compound  symmetry  theory  result
post-perovskite CaPtO₃  -  r²SCAN+rVV10  conventional cell volume (20 atoms) 226.0 Å³
ScMnCo₂C  P4/mmm  r²SCAN  conventional cell volume (Z = 1) 62.90 Å³